Simulation summary

| Compound | Space group | Method | Mean Bader charge (Hf) [e] | Mean Bader charge (Ni) [e] | Mean Bader charge (N) [e] |
|---|---|---|---|---|---|
| Hf₄NiN₂ | #63 | r2SCAN | 1.52 | -2.09 | -2.00 |